Simulation summary

Crystal & Space group & Case & Theory & Remark & Result \\
\hline
tetragonal BaSr$_{2}$MgO & P4/mmm, #123 & - & r2SCAN+rVV10 & - & Ba 5d PDOS at E$_{F}$ (states/eV/Ba atom) 0.88; Sr 4d PDOS at E$_{F}$ (states/eV/Sr atom) 0.65; O 2p PDOS at E$_{F}$ (states/eV/O atom) 0.014 \\
PtAgAu3 & C2/c & - & r²SCAN & - & L* 80; CIELAB a* (+ red, − green) 1; CIELAB b* 4; chroma (C*$_{ab}$) 4 \\
Ba2BiSbO6 & R-3 & Zn substituting for Bi, 1 in 4 & HSE & - & calculated width of the largest electronic gap close to E$_{F}$ 2.485 eV; calculated E$_{gap}$ (HOMO-LUMO) 0.000 eV \\
rhombohedral (NH$_{4}$)$_{4}$Rh(NO$_{3}$)Cl$_{6}$ & R32, #155 & - & r2SCAN+rVV10 & has imaginary modes & minimum phonon frequency (negative if imaginary) -144 cm^-1; max. phonon frequency 3409 cm^-1; maximum ω$_{LO}$(Γ) 3395 cm^-1 \\
hexagonal NbRuSn & P-62m, #189 & - & r²SCAN & - & avg. Im ε$_{inter}$ for λ from 800 to 2500 nm 24 \\
rhombohedral Rb$_{4}$ScPu$_{3}$S$_{8}$ & R-3m, #166 & - & r2SCAN+rVV10 & - & heat of formation -1.96 eV per atom \\
tetragonal Mg$_{4}$AlSn(101) surface & P4/mmm, #123 & t$_{film}$ = 3.9 Å & GGA-PBEsol & - & surface energy γ 0.61 J/m2 \\
Rb2Ce2MnSe6 & C2/m & - & r2SCAN+rVV10 & - & net magnetization 0.45 μB per atom \\
orthorhombic FeInGaO$_{4}$ & Imma, #74 & - & r2SCAN+U & - & c-axis hole mass m$_{h}$,c 5.7 m0; hole effective mass along b 16 m0; hole effective mass along the a axis 32 m0 \\
tetragonal AgPd$_{2}$F$_{6}$ & P4$_{2}$/mnm, #136 & - & r²SCAN & - & average net Bader charge per Ag atom 0.96 e; average net Bader charge per Pd atom 1.43 e; average net Bader charge per F atom -0.64 e \\
Ag4Au4Sb & I4/mmm & - & r²SCAN & - & volume-normalized absorption cross section of a small nanosphere in water (400–700 nm) 21 μm²/μm³; volume-normalized absorption cross section of a small nanosphere in water (700–1350 nm) 3.4 μm²/μm³ \\
YAu2Al2 & I4/mmm & neutral Al vacancy, 25-atom cell & r²SCAN & - & mean outward relaxation of the nearest neighbours around the defect -0.044 Å; maximum host-atom displacement 0.087 Å \\
a-Si$_{0.68}$Mg$_{0.32}$O$_{0.705}$N$_{0.65}$ & - & - & r2SCAN+rVV10 & a learned potential made the glass; this method failed its lab check; its conductivities tend to be low & harmonic (Allen-Feldman) thermal conductivity at 600 K 1.48 W/mK \\
monoclinic copper(II) hexafluorotitanate & C2/c, #15 & - & r²SCAN & - & formation energy relative to the convex hull 10 meV/atom; cohesive energy E$_{c}$ 4.70 eV per atom; mass density 3.86 g cm⁻³ \\
tetragonal BaSrZrS$_{4}$ & I4mm, #107 & - & r2SCAN+rVV10 & - & DOS effective mass m$_{d}$* of the conduction band 0.95 m0; effective density of states in the conduction band at 300 K 2.3e+19 per cm³; energy distance from the lowest conduction band to the next 0.98 eV; effective hole mass 0.91 m0; DOS effective mass m*$_{DOS}$ (holes) 2.0 m0; N$_{v}$ at 300 K 6.9e+19 per cm³ \\
a-(In$_{2}$O$_{3}$)$_{0.566}$(Ga$_{2}$O$_{3}$)$_{0.204}$(HfO$_{2}$)$_{0.23}$ & - & - & r2SCAN+rVV10 & a learned potential made the glass & Cahill–Pohl κ$_{min}$ at 300 K 0.90 W/mK; Cahill-Pohl minimum thermal conductivity at high temperature 1.0 W/mK; longitudinal acoustic velocity 4.95 km s⁻¹; shear wave velocity 2.49 km s⁻¹ \\